crystal & symmetry & theory & result \\
\hline
monoclinic AgBO2 & C2/c, No. 15 & PBEsol & volume of the conventional unit cell 193.2 Å³; number of atoms in the cell 16 \\
orthorhombic SnGeSeS & Pmc21, No. 26 & r²SCAN+rVV10 & volume of the unit cell (8 atoms) 192.7 Å³; volume per atom 24.09 Å³ \\
orthorhombic Sb2SeS2 & Pnma, No. 62 & MACE-MPA-0+D3(BJ) (machine-learned potential) & unit cell volume 502.7 Å³; number of atoms in the cell 20 \\
tetragonal Ag2Cu2TiS4 & I-42m, No. 121 & r2SCAN & volume of the unit cell 357.0 Å³; number of formula units Z 2 \\
szmikite (MnSO4·H2O) & - & r²SCAN+U & volume of the conventional unit cell 385.6 Å³; number of atoms in the cell 36 \\
orthorhombic Bi2SeO6 & Ccce, No. 68 & MACE-MPA-0 (machine-learned potential) & unit cell volume 518.4 Å³; number of atoms in the cell 36; volume per atom 14.40 Å³ \\
rhombohedral AlAsO3 & R-3, No. 148 & r²SCAN+D4 & unit-cell volume (hexagonal axes) 371.4 Å³; number of formula units Z 6 \\
hexagonal MoReS4 & P-6m2, No. 187 & rVV10 & volume of the unit cell 111.0 Å³; number of formula units Z 1 \\
orthorhombic ScGeNO2 & Imma, No. 74 & PBEsol & volume of the unit cell 200.6 Å³; number of formula units Z 4 \\
orthorhombic K3CuCrO4 & Cmcm, No. 63 & PBE+U & unit cell volume 649.8 Å³; number of atoms in the cell 36; volume per atom 18.05 Å³ \\
Co2FePb & Fm-3m & PBEsol & unit cell volume 217.6 Å³; number of atoms in the cell 16; volume per atom 13.60 Å³ \\
tetragonal Ca2CuO2Cl2 & I4/mmm, No. 139 & PBEsol & cell volume 219.3 Å³; number of atoms in the cell 14 \\
Na2S5 & Pnma & HSE06 & volume of the unit cell (Z = 4) 708.1 Å³; volume per atom 25.29 Å³ \\
tetragonal CsKSrWO5 & P4/nmm, No. 129 & r2SCAN & conventional cell volume (18 atoms) 314.8 Å³; volume per atom 17.49 Å³ \\
ZnBe3Te4 & I-42m & r2SCAN & unit-cell volume (16 atoms) 384.3 Å³ \\
rock-salt GeSe & Fm-3m, No. 225 & revTPSS & unit-cell volume (8 atoms) 168.0 Å³ \\
WCoRuIr & Pmmm & r2SCAN & cell volume V 53.76 Å³; number of atoms in the cell 4 \\
monoclinic Cu2SnPS4F & P21, No. 4 & r²SCAN+rVV10 & unit cell volume 334.6 Å³; number of atoms in the cell 18 \\
LaPt3Be2 & Imm2 & r2SCAN & unit cell volume 191.5 Å³; number of atoms in the cell 12 \\
trigonal B3AlP4 & P3m1, No. 156 & GFN1-xTB (tight binding) & unit cell volume 113.7 Å³; number of atoms in the cell 8; volume per atom 14.21 Å³ \\
K2MgCl4 & I4/mmm & r2SCAN & conventional cell volume (Z = 2) 380.5 Å³ \\
hexagonal TiS & P-6m2, No. 187 & LDA & unit-cell volume (Z = 1) 28.04 Å³; volume per atom 14.02 Å³ \\
cubic Li2IrZn & F-43m, No. 216 & LDA & volume of the conventional unit cell (Z = 4) 199.0 Å³ \\
orthorhombic Hf2WO7 & C2221, No. 20 & PBE & volume of the unit cell 577.2 Å³; number of formula units Z 4 \\
BaSrMg2SeS3 & Pmm2 & MS1 & unit cell volume 203.8 Å³; number of formula units Z 1 \\
InAl3SbAs3 & P3m1 & HSE06 & cell volume V 206.6 Å³; number of atoms in the cell 8 \\
NaLiNb2O6 & R3 & r2SCAN & cell volume (hexagonal axes) 342.3 Å³; number of atoms in the cell 30 \\
hexagonal NbP2 & P6/mmm, No. 191 & PET-OMAD-S (machine-learned potential) & volume of the conventional unit cell 43.08 Å³; number of formula units Z 1 \\
Sn3SeTe2 & C2/m & PET-MAD-S 1.6 (machine-learned potential) & unit cell volume (12 atoms) 370.2 Å³ \\
orthorhombic Mn5Co6Ru & Cmmm, No. 65 & r2SCAN & unit-cell volume (Z = 2) 285.1 Å³ \\
orthorhombic V3Rh5 & Amm2, No. 38 & r2SCAN & conventional cell volume 215.6 Å³; number of formula units Z 2; volume per atom 13.47 Å³ \\
orthorhombic Hf2ZrMoC4 & Pmmm, No. 47 & PBEsol & unit cell volume (Z = 1) 93.82 Å³ \\